Simulation summary

* tetragonal ordered TaVSi₂As₁.₅P₀.₅ (I4mm): r²SCAN unit-cell volume 358.5 Å³, number of atoms in the cell 24
* TiSTe (P3m1): rVV10 unit-cell volume (Z = 1) 71.70 Å³
* trigonal CsCdYF₆ (P312): HSE06 conventional cell volume 200.9 Å³, number of formula units Z 1
* orthorhombic PmLuSe₃ (Cmcm): r2SCAN+rVV10 unit cell volume (Z = 4) 509.4 Å³
* monoclinic Co₄GeSi₃ (P2₁): SevenNet-l3i5 (machine-learned potential) conventional cell volume 180.8 Å³, number of formula units Z 2
* zinc blende magnesium selenide: r2SCAN+rVV10 cell volume V 208.5 Å³, number of atoms in the cell 8
* trigonal Ta₃Cr₃C₂N₄ (P3m1): MS-B86bl volume of the unit cell (12 atoms) 119.9 Å³, volume per atom 9.992 Å³
* monoclinic InSbTe₂S (Cm): r2SCAN+D3(BJ) unit cell volume 590.6 Å³, number of atoms in the cell 20, volume per atom 29.53 Å³
* monoclinic In₃Al₂Ga₂SbAs₆ (Cm): N12 conventional cell volume (28 atoms) 713.3 Å³
* rhombohedral Ba₃Pd₇Cu₂ (R3̄m): r²SCAN cell volume (hexagonal axes) 713.5 Å³, number of formula units Z 3
* monoclinic Zn₃Sn₂SiP₆ (C2): r²SCAN volume of the conventional unit cell (Z = 2) 510.1 Å³
* orthorhombic TaMo (Cmmm): r²SCAN volume of the conventional unit cell (4 atoms) 66.76 Å³, volume per atom 16.69 Å³
* TlHf3S6 (P-3m1): r2SCAN+rVV10 volume of the conventional unit cell (Z = 1) 226.4 Å³
* orthorhombic osmium diselenide (Pnnm): HSE06+D3 cell volume (6 atoms) 105.5 Å³, volume per atom 17.59 Å³
* Ge3SeTe2 (Immm): PBEsol volume of the unit cell (12 atoms) 291.6 Å³
* hexagonal ordered W₀.₂₅Mo₀.₇₅S₂ (P6̄m2): rVV10 unit cell volume (12 atoms) 222.6 Å³
* tetragonal La₄Y₂SnSiC₂ (I4/mmm): HSE06 cell volume V 522.1 Å³, number of formula units Z 2
* rock-salt ZrN (Fm-3m): MACE-MPA-0 (machine-learned potential) volume of the unit cell (Z = 4) 97.95 Å³
* monoclinic yttrium metaborate (C2/c): r2SCAN+rVV10 unit cell volume 378.8 Å³, number of atoms in the cell 40
* orthorhombic InBSb₂ (Pmm2): PBEsol conventional cell volume (4 atoms) 89.66 Å³
* orthorhombic HfZr₂GeO₈ (Amm2): r²SCAN unit cell volume 263.3 Å³, number of formula units Z 2
* monoclinic CsRb₃Br₈ (Cm): r²SCAN volume of the conventional unit cell 1026 Å³, number of formula units Z 2
* ZnInPS (R3m): r²SCAN unit-cell volume (hexagonal axes, Z = 3) 275.3 Å³
* Hf2V2CN3 (Cmmm): PET-OMat-S (machine-learned potential) volume of the conventional unit cell (Z = 2) 170.3 Å³
* monoclinic W₃MoSe₄Te₃S (Pm): PET-OMat-S+D3(BJ) (machine-learned potential) unit cell volume 256.4 Å³, number of formula units Z 1
* monoclinic AlB₂N₂Sb (Cm): PET-OMAD-S (machine-learned potential) cell volume V 176.5 Å³, number of formula units Z 2
* trigonal Ca₂CdI₆ (P3̄1m): r2SCAN+D4 unit cell volume (9 atoms) 357.8 Å³
* rhombohedral lithium tetrafluoroberyllate (R3̄): BLYP unit cell volume (hexagonal axes) 1429 Å³, number of formula units Z 18, volume per atom 11.34 Å³
* AgCuI2 (I4/mcm): r²SCAN volume of the conventional unit cell 433.9 Å³, number of atoms in the cell 16
* tetragonal Sr₂MgBN₃ (P4/mmm): WC cell volume V 108.8 Å³, number of atoms in the cell 7
* rubidium-intercalated graphite (RbC₈): PBE conventional cell volume (72 atoms) 984.7 Å³, volume per atom 13.68 Å³
* rhombohedral BaCuZn₂ (R3̄m): r²SCAN volume of the unit cell (hexagonal axes) 281.8 Å³, number of formula units Z 3